1. K$_7$SrBi$_2$B$_{15}$O$_{30}$ [R32]: r2SCAN meta-GGA m$_h$* (ab plane) 1.5 mₑ, hole mass parallel to the c-axis 1.7 mₑ
2. CsPCl$_6$ [R$\bar{3}$m]: r2SCAN+rVV10 m$_h$* (ab plane) 3.1 mₑ, hole mass parallel to the c-axis 1.6 mₑ
3. CsAlTe$_2$ (cesium aluminum telluride) [C2/c]: r2SCAN+rVV10 hole effective mass at 3° from the a axis 0.73 mₑ, hole effective mass at 3 degrees from the direction perpendicular to the ab plane 0.88 mₑ, effective hole mass parallel to b 3.6 mₑ
4. Sr3MnTa2O9 [P-3m1]: r2SCAN+U m$_h$* (ab plane) 2.5 mₑ, hole mass parallel to the c-axis 2.7 mₑ
5. Fr$_2$LiMnO$_4$ (francium lithium manganese oxide) [Cmc2$_1$]: r2SCAN+U effective hole mass parallel to a 2.3 mₑ, effective hole mass parallel to b 11 mₑ
6. SrIrO$_4$ (strontium iridium oxide) [C2/c]: r2SCAN meta-GGA effective hole mass parallel to b 4.6 mₑ, hole effective mass at 12° from the a axis 4.6 mₑ, hole effective mass at 12 degrees from the direction perpendicular to the ab plane 6.5 mₑ
7. C$_{12}$H$_{11}$NO$_2$ [P$\bar{1}$]: r2SCAN+rVV10 effective hole mass parallel to a 3.2 mₑ
8. NiNpMoO$_6$ (nickel neptunium molybdenum oxide) [P$\bar{3}$1c]: r2SCAN+U m$_h$* (ab plane) 3.4 mₑ, hole mass parallel to the c-axis 1.3 mₑ
9. C$_{11}$H$_{15}$NO$_5$ [P$\bar{1}$]: r2SCAN+rVV10 effective hole mass parallel to b 1.7 mₑ
10. NbVS$_4$ (niobium vanadium sulfide) [Cmm2]: r2SCAN+rVV10 effective hole mass parallel to a 2.4 mₑ, effective hole mass parallel to b 4.5 mₑ, hole mass parallel to the c-axis 7.3 mₑ
11. BaLaIO$_6$ [P312]: r2SCAN meta-GGA m$_h$* (ab plane) 1.6 mₑ, hole mass parallel to the c-axis 3.1 mₑ
12. BaO6H4 [P1]: r2SCAN meta-GGA hole mass m$_h$ at 9 degrees from [111] 9.7 mₑ, hole mass m$_h$ at 18 degrees from [11$\bar{1}$] 19 mₑ
13. V3O5F [P-1]: r2SCAN+U hole mass m$_h$ at 3 degrees from [110] 0.92 mₑ, hole mass m$_h$ at 3 degrees from [1$\bar{1}$0] 3.9 mₑ, effective hole mass along the ab-plane normal 13 mₑ
14. Ga$_4$SnSe$_7$ (gallium tin selenide) [Pc]: r2SCAN+rVV10 effective hole mass parallel to b 1.4 mₑ, hole effective mass at 21° from the a axis 1.4 mₑ, hole mass m$_h$ at 4 degrees from [101] 7.6 mₑ
15. HgC$_2$NH$_8$Br$_3$ [P2$_1$/m]: r2SCAN+rVV10 m$_h$ at 2° to the (100) plane normal 7.8 mₑ, effective hole mass parallel to b 14 mₑ, hole effective mass at 2 degrees from the crystallographic c direction 30 mₑ
16. C$_{13}$H$_{13}$BrN$_2$O$_4$ [P$\bar{1}$]: r2SCAN+rVV10 hole effective mass at 2° from the b axis 7.3 mₑ
17. K$_5$SiO$_4$(OH) [C2/m]: r2SCAN meta-GGA m$_h$ at 25° to the (100) plane normal 8.2 mₑ, m$_h$* along [10$\bar{1}$] 17 mₑ, effective hole mass parallel to b 25 mₑ
18. Sb$_2$(PO$_4$)$_3$ [R$\bar{3}$]: r2SCAN meta-GGA m$_h$* (ab plane) 11 mₑ, hole mass parallel to the c-axis 26 mₑ
19. Ag2CrO4 [I-42m]: r2SCAN meta-GGA m$_h$* (ab plane) 4.0 mₑ, hole mass parallel to the c-axis 1.4 mₑ
20. FeRhF$_6$ (iron rhodium fluoride) [P$\bar{3}$1c]: r2SCAN+U m$_h$* (ab plane) 31 mₑ, hole mass parallel to the c-axis 3.1 mₑ
21. CsCr$_2$ThO$_8$ (cesium chromium thorium oxide) [P$\bar{1}$]: r2SCAN+U m$_h$ at 13° to the (100) plane normal 18 mₑ, hole effective mass at 8 degrees from the crystallographic c direction 39 mₑ
22. C$_{12}$H$_8$Br$_2$N$_4$Ni [Fdd2]: r2SCAN+rVV10 hole mass parallel to the c-axis 0.40 mₑ
23. Hf(AsO$_4$)F [C2/m]: r2SCAN meta-GGA effective hole mass along the ab-plane normal 3.4 mₑ, effective hole mass parallel to a 12 mₑ, effective hole mass parallel to b 20 mₑ
24. Li$_5$GaS$_4$ (lithium gallium sulfide) [P2$_1$/m]: r2SCAN meta-GGA m$_h$ at 2° to the (100) plane normal 0.37 mₑ, hole effective mass at 2 degrees from the crystallographic c direction 2.4 mₑ, effective hole mass parallel to b 3.0 mₑ
25. Sr3CaPu2N6 [C2/m]: r2SCAN meta-GGA hole effective mass at 2 degrees from the direction perpendicular to the ab plane 0.63 mₑ, effective hole mass parallel to b 1.2 mₑ, hole effective mass at 2° from the a axis 2.6 mₑ
26. β-KBiP2Se6: r2SCAN+rVV10 hole effective mass at 19 degrees from the crystallographic c direction 0.94 mₑ, effective hole mass parallel to b 3.4 mₑ, m$_h$ at 19° to the (100) plane normal 4.0 mₑ
27. K$_3$CoCl$_5$ (potassium cobalt chloride) [I4/mcm]: r2SCAN+U+rVV10 m$_h$* (ab plane) 7.1 mₑ, hole mass parallel to the c-axis 11 mₑ
28. RbYMnWO$_6$ [P2$_1$]: r2SCAN+U effective hole mass parallel to b 1.8 mₑ
29. NaTlNiCl$_6$ (sodium thallium nickel chloride) [P$\bar{3}$1c]: r2SCAN+U+rVV10 m$_h$* (ab plane) 5.1 mₑ, hole mass parallel to the c-axis 40 mₑ
30. Cm$_2$Se$_2$S [Cmcm]: r2SCAN+rVV10 hole mass parallel to the c-axis 0.20 mₑ, effective hole mass parallel to b 0.95 mₑ, effective hole mass parallel to a 1.0 mₑ
31. YbCN$_2$ [Pnma]: r2SCAN meta-GGA hole mass parallel to the c-axis 8.4 mₑ, effective hole mass parallel to b 13 mₑ
32. Ag$_3$GaS$_3$ (silver gallium sulfide) [P2$_1$/c]: r2SCAN meta-GGA hole effective mass at 24° from the a axis 0.41 mₑ, effective hole mass parallel to b 1.2 mₑ, m$_h$* along [101] 1.8 mₑ